DFT results

Zr2TaIn in P4/mmm was studied in DFT-r2SCAN, where its mean interband ε2 from 800 to 2500 nm equals 26.